Formula; Symmetry; Method; E_hull [meV/atom]; E_coh [eV per atom]; Electronic density of states at the Fermi level N(EF) [per eV per atom]; γ_band [mJ/(mol K²)]; Calculated density [g/cm³]; ΔEf with SOC [eV per atom]
TiTa3Ir4; P4/mmm; r²SCAN; 10; 7.85; 0.67; 12.64; 18.12; -0.723
TlCu₂F₈; #97; r²SCAN; 82; 3.29; 0.38; 9.8; 5.68; -1.740